DFT results

Formula	Symmetry	Method	Remark	Result
rhombohedral IrSr4O6	R-3c	r²SCAN	the magnetic order is undecided	magnetic moment 1.00 μB/formula unit
orthorhombic CoIr2W	Amm2	r²SCAN	other calculations of this phase find no net moment	net moment per formula unit 1.25 μB
orthorhombic AgTe	Pmmn	r2SCAN+D4	-	magnetic moment 0.00 μB/formula unit
rhombohedral ZrGaS3	R3m	r2SCAN+rVV10	-	magnetic moment 0.00 μB/formula unit
AuGeTe	Pmn21	r2SCAN+D4	-	total spin moment 0.00 μB per formula unit
BaAu3GaS4	P4/nmm	r²SCAN	-	total magnetic moment 0.00 μB per formula unit
trigonal PuAgRbCl6	P-31c	r2SCAN+U	-	magnetic moment 4.00 μB/formula unit
tetragonal Sn4FeMn	I422	PBEsol	other calculations of this phase find no net moment	total spin moment 3.94 μB/formula unit
K2Ni(PO4)(OH)	P21/m	r²SCAN	-	net moment m per formula unit 0.00 μ_B
Ni4Mn3Al	Im-3m	PBEsol	-	total spin moment 12.76 μB per formula unit
tetragonal Ni3PtFeMn	P4mm	HSE06	another spin order may be lower	magnetic moment per formula unit 9.83 μB
monoclinic TcMoCl7	C2/m	r2SCAN+U+rVV10	-	net magnetic moment 0.00 μB per formula unit
trigonal VCaBaF6	P-31c	r2SCAN+U	-	magnetic moment 3.00 μB/formula unit
Ru6CoNi3	P4mm	PBEsol	doubtful; another spin order may be lower	magnetic moment 1.22 μB/formula unit
orthorhombic AlZnCsF6	Imma	r²SCAN	-	net moment per formula unit 0.00 μB
rhombohedral BiFeO3	R3c	HSEsol	in its own antiferromagnetic order	total spin moment 0.00 μB per formula unit
Hg2Ni2SF6	Fd-3m	r²SCAN	-	net magnetic moment 0.00 μB per formula unit
stannite SnMnCu2S4	-	PBE	other calculations of this phase find no net moment	magnetic moment per formula unit 4.91 μB
trigonal Zn2AuCr3	P-3m1	LDA	another spin order may be lower	magnetic moment 9.39 μB/formula unit
ScSb2O4Cl	P4/mmm	r²SCAN	-	total magnetic moment 0.00 μB per formula unit
orthorhombic Zn6Pd48As	Pmm2	r²SCAN	the magnetic order is undecided	total magnetic moment per formula unit 7.44 μB
orthorhombic NiPdPtFe3	Amm2	PBE	another spin order may be lower	magnetic moment 9.94 μB per formula unit
orthorhombic InBa2KS4	Cmc2_1	r2SCAN+rVV10	-	magnetic moment per formula unit 0.00 μB
tetragonal Ga6PtCuPd8Ce4	I-42m	MS0	doubtful: the cells may be in different spin or electronic states, so their differences needn't come from the stated change; another spin order may be lower	magnetic moment 4.12 μB/formula unit